With r²SCAN, we obtain for Ba2SnOF6 (Cc) an isochoric specific heat at 298 K of 0.415 J/(g K).
With r2SCAN+U+rVV10, we obtain for MoOCl3 (P21/c) an isochoric specific heat at 298 K of 0.496 J/(g K).
With r²SCAN, we obtain for rhombohedral GaF₃ an isochoric specific heat at 298 K of 0.637 J/(g K).
With r²SCAN, we obtain for Na4Ag2AsP (Amm2) an isochoric specific heat at 298 K of 0.462 J/(g K).
With r2SCAN+rVV10, we obtain for BaCa₅Te₆ (C2/m) an isochoric specific heat at 298 K of 0.263 J/(g K).
With r²SCAN, we obtain for tetragonal AgGaS₂ an isochoric specific heat at 298 K of 0.376 J/(g K).
Calculations on KClF₆ (R3̄) with r²SCAN yield an isochoric specific heat at 298 K of 0.909 J/(g K).
Calculations on ordered Ga₀.₇₅Al₀.₂₅Sb (P4̄3m) with r2SCAN+rVV10 yield an isochoric specific heat at 298 K of 0.259 J/(g K).